Fe2CoPd (space group P-6m2) by DFT (LDA) (remark: another spin order may be lower) => M_tot 7.04 μB per formula unit
Ti17MnO3 (space group No. 160) by DFT-r2SCAN => total magnetic moment per formula unit 0.00 μB
Mn12Ge2SnSi (space group No. 202) by DFT-r2SCAN (remark: another spin order may be lower) => magnetic moment per formula unit 44.63 μB
Ti2Mn2Fe2GaAl (space group No. 115) by DFT-r2SCAN => magnetic moment per formula unit 8.31 μB
Sr2MnTeO6 (space group No. 87) by EV93 (remark: not the ground state) => net moment 5.0 μB/formula unit
EuLu3Al4 (space group I4/mmm) by DFT-PBE => magnetic moment per formula unit 0.00 μB
Ni3GeSi5 (space group No. 44) by DFT-r2SCAN => M_tot 0.00 μB per formula unit
CuV4AlTe8 (space group No. 111) by DFT-HSE06 (remark: another spin order may be lower) => total spin moment 8.00 μB per formula unit